Simulation summary

PBE predicts that TaNi<sub>4</sub> in #87 has a unit-cell volume of 121.2 Å³ and a number of formula units Z of 2.

rev-vdW-DF2 gives hafnium ditelluride (HfTe<sub>2</sub>) in #164 a volume of the unit cell (3 atoms) of 93.26 Å³.

r2SCAN gives InAl<sub>5</sub>P<sub>6</sub> in #146 a unit cell volume (hexagonal axes) of 767.6 Å³ and a number of atoms in the cell of 36.

r2SCAN predicts that TaRh<sub>3</sub>H in #221 has a unit cell volume (5 atoms) of 60.10 Å³ and a volume per atom of 12.02 Å³.

r2SCAN gives LuBi2AuO4 in P4/mmm a unit-cell volume of 131.6 Å³, a number of formula units Z of 1 and a volume per atom of 16.45 Å³.

PBE predicts that Sc2H in P-6m2 has a volume of the conventional unit cell of 102.8 Å³ and a number of formula units Z of 2.

r2SCAN predicts that Sc<sub>2</sub>CoGaGe in #12 has a unit cell volume (20 atoms) of 341.3 Å³.

r2SCAN predicts that DyPt8P2 in C2/m has a volume of the unit cell of 356.4 Å³ and a number of formula units Z of 2.

r2SCAN+rVV10 predicts that RbI<sub>2</sub>Br<sub>4</sub> in #70 has a unit cell volume of 2274 Å³ and a number of atoms in the cell of 56.

rVV10 gives SnVS<sub>3</sub>Se in #156 a unit cell volume of 125.8 Å³, a number of formula units Z of 1 and a volume per atom of 20.97 Å³.

HSE06 gives Ag<sub>2</sub>MgCdI<sub>6</sub> in #146 a cell volume (hexagonal axes) of 1143 Å³, a number of formula units Z of 3 and a volume per atom of 38.10 Å³.

optB86b-vdW gives α-dibismuth trimolybdenum dodecaoxide a unit cell volume of 952.0 Å³ and a number of atoms in the cell of 68.

r2SCAN gives La2GaInO6 in R-3 a unit cell volume (hexagonal axes) of 388.5 Å³ and a number of formula units Z of 3.

PBEsol predicts that fergusonite yttrium niobate in #15 has a unit cell volume of 289.9 Å³, a number of atoms in the cell of 24 and a volume per atom of 12.08 Å³.

r2SCAN predicts that Pb<sub>7</sub>Mn<sub>2</sub>Si<sub>6</sub>O<sub>21</sub> in #148 has a unit cell volume (hexagonal axes, Z = 6) of 3130 Å³ and a volume per atom of 14.49 Å³.

r2SCAN+U predicts that Mg<sub>6</sub>CdV<sub>2</sub>O<sub>12</sub> in #141 has a cell volume V (84 atoms) of 926.5 Å³.

PET-OMAD-S+D3(BJ) (machine-learned potential) predicts that AgHS in #26 has a volume of the unit cell of 186.1 Å³ and a number of atoms in the cell of 12.

HSE06 predicts that Ba2BiTaO6 in R-3 has a unit cell volume (hexagonal axes, Z = 3) of 470.7 Å³.

PET-MAD-S 1.6 (machine-learned potential) gives ordered In<sub>0.75</sub>Al<sub>0.25</sub>As in #8 a cell volume of 430.7 Å³ and a number of atoms in the cell of 16.

r2SCAN+rVV10 predicts that rock-salt lead selenide in #225 has a unit cell volume of 231.5 Å³ and a number of formula units Z of 4.

revPBE predicts that orthorhombic calcium hydride has a unit-cell volume of 147.4 Å³, a number of formula units Z of 4 and a volume per atom of 12.28 Å³.

MACE-MPA-0 (machine-learned potential) predicts that AgAlSTe in #24 has a cell volume (16 atoms) of 426.0 Å³.

r2SCAN+rVV10 gives arsenic monofluoride (AsF) in #64 a unit cell volume of 278.9 Å³, a number of atoms in the cell of 16 and a volume per atom of 17.43 Å³.

r2SCAN+rVV10 gives V<sub>2</sub>Se<sub>3</sub> in #12 a cell volume V (Z = 4) of 404.0 Å³ and a volume per atom of 20.20 Å³.